First-principles data

h-BN [P63/mmc], -3% biaxial strain in the (0001) plane; GFN1-xTB (tight binding) (remark: doubtful); mh* (harmonic average over directions) 1.180 m₀
Sc2O2IBr [C2/m, monoclinic]; r2SCAN+D3(BJ)-ATM (remark: doubtful); mh* (harmonic average over directions) 0.788 m₀
ScInN2 [Pmm2, orthorhombic]; LDA (remark: doubtful); mh* (harmonic average over directions) 0.763 m₀
HfTi2O6 [Cm, monoclinic]; MVS; mh* (harmonic average over directions) 1.598 m₀
Pb5SSeTe3 [R3m, rhombohedral]; PBEsol; mh* (harmonic average over directions) 0.568 m₀
Mn2GeCl6 [C2/m], on the lattice of Mn2GeBr6; rVV10 (remark: doubtful); mh* (harmonic average over directions) 2.175 m₀
HgAl4Sb4S [R3m, rhombohedral]; PBEsol; mh* (harmonic average over directions) 0.154 m₀
CsSnO6I [P312, trigonal]; PBEsol+D3; mh* (harmonic average over directions) 3.533 m₀
BiNO2F6 [Cmmm, orthorhombic]; r2SCAN-L (remark: doubtful); mh* (harmonic average over directions) 4.805 m₀
W3S2Se4 [P3m1]; rev-vdW-DF2 (remark: doubtful); mh* (harmonic average over directions) 0.930 m₀
cubic CaSiO3 perovskite, -4.5% strain applied along the [001] axis; r2SCAN; mh* (harmonic average over directions) 0.895 m₀; elastic strain energy 19.70 meV/atom; uniaxial tensile stress (negative in compression) -15.90 GPa
C10O10Mn2 [C2/c, monoclinic]; vdW-DF2 (remark: doubtful); mh* (harmonic average over directions) 9.107 m₀
Al4CSO3 [Cmc21]; r2SCAN (remark: doubtful); mh* (harmonic average over directions) 2.652 m₀
Lu2Sn2O7 [C2/m, monoclinic]; SCAN+rVV10; mh* (harmonic average over directions) 1.986 m₀
Mg2Zn4Se3Te3 [P3m1, trigonal]; r2SCAN+rVV10; mh* (harmonic average over directions) 0.383 m₀
K2Ca2AsP [P-4m2, tetragonal]; r2SCAN (remark: doubtful); mh* (harmonic average over directions) 1.419 m₀